{"compound": "Ni13Pd4PtIn6N4", "space_group": "Pmm2", "method": "r²SCAN", "formation energy [eV per atom]": -0.2}
{"compound": "CoPd4Pt5", "space_group": "P4/mmm", "method": "r²SCAN", "formation energy [eV per atom]": -0.1}
{"compound": "SrMg2Cu", "space_group": "Cmcm", "method": "r²SCAN", "formation energy [eV per atom]": -0.1}
{"compound": "Mg2Hg5Te7", "space_group": "R3m", "method": "r²SCAN", "formation energy [eV per atom]": -0.4}
{"compound": "L11 PtAg", "method": "MS2", "formation energy [eV per atom]": 0.0}
{"compound": "LiLaZr2N4", "space_group": "Cmcm", "method": "r²SCAN", "formation energy [eV per atom]": -1.7}
{"compound": "SrGa2S4 (strontium thiogallate)", "space_group": "Fddd", "method": "B3LYP", "formation energy [eV per atom]": -1.4}
{"compound": "Mg4HgSeTe4", "space_group": "Imm2", "method": "HSE", "formation energy [eV per atom]": -0.9}
{"compound": "Ag2TcI6", "space_group": "R-3", "system": "sheet, 1 layer", "method": "HSE", "remark": "doubtful: it includes the strain energy of another functional's geometry", "formation energy [eV per atom]": -0.2}
{"compound": "AgLi2PSe4", "space_group": "I-42m", "method": "GGA-PBEsol", "formation energy [eV per atom]": -0.5}
{"compound": "WTeI", "space_group": "F-43m", "method": "r²SCAN+rVV10", "formation energy [eV per atom]": 0.0}
{"compound": "ClF3 (chlorine trifluoride)", "space_group": "Pnma", "method": "r²SCAN+rVV10", "formation energy [eV per atom]": -0.7}
{"compound": "La2Ir3Ge", "space_group": "R-3m", "method": "r²SCAN", "formation energy [eV per atom]": -0.8}
{"compound": "Cu3Sn2Pb", "space_group": "R32", "method": "r²SCAN+rVV10", "formation energy [eV per atom]": 0.0}
{"compound": "Pt2VS6", "space_group": "C2/m", "method": "r²SCAN-L", "remark": "doubtful: it includes the strain energy of another functional's geometry", "formation energy [eV per atom]": -0.6}
{"compound": "NaSmTe2", "space_group": "R-3m", "method": "r²SCAN+rVV10", "formation energy [eV per atom]": -1.6}
{"compound": "KGaSi", "space_group": "P-6m2", "method": "GGA-PBEsol", "formation energy [eV per atom]": -0.1}
{"compound": "Cu2Ag6Zn3Si2", "space_group": "I-43m", "method": "r²SCAN", "formation energy [eV per atom]": 0.0}
{"compound": "La2YAlO6", "space_group": "P2_1/c", "method": "rSCAN", "remark": "doubtful: it includes the strain energy of another functional's geometry", "formation energy [eV per atom]": -3.7}
{"compound": "Mo3AlC2", "space_group": "P63/mmc", "method": "r²SCAN", "formation energy [eV per atom]": -0.1}
{"compound": "ZrOsGe", "space_group": "P-62m", "method": "r²SCAN", "formation energy [eV per atom]": -0.7}
{"compound": "Sc3PdGaSn", "space_group": "I4/mmm", "method": "r²SCAN", "formation energy [eV per atom]": -0.7}
{"compound": "BaEuMgTe3", "space_group": "Cmcm", "method": "r²SCAN+rVV10", "formation energy [eV per atom]": -1.7}
{"compound": "Sr2Pt4BiAs3", "space_group": "P-4m2", "method": "r²SCAN", "formation energy [eV per atom]": -0.7}
{"compound": "clathrate-I Ba4Cu3Ge20", "method": "revTPSS", "formation energy [eV per atom]": -0.3}
{"compound": "CsIBr6", "space_group": "C2/m", "method": "WC", "formation energy [eV per atom]": -0.8}
{"compound": "SrYAu", "space_group": "P4/nmm", "method": "r²SCAN", "formation energy [eV per atom]": -0.6}
{"compound": "CsRb2BiF6", "space_group": "R3", "method": "LDA", "remark": "doubtful: it includes the strain energy of another functional's geometry", "formation energy [eV per atom]": -2.8}
{"compound": "MnIr3", "space_group": "C2/m", "method": "r²SCAN", "formation energy [eV per atom]": -0.2}
{"compound": "ZrCu2Ga", "space_group": "Fm-3m", "method": "r²SCAN", "formation energy [eV per atom]": -0.3}
{"compound": "L12 TiCo3", "method": "r²SCAN", "formation energy [eV per atom]": -0.2}
{"compound": "Cr2N", "space_group": "P-31m", "method": "BLYP", "formation energy [eV per atom]": -0.3, "experiment": "formation enthalpy = -131.8 kJ/mol (298.15 K)"}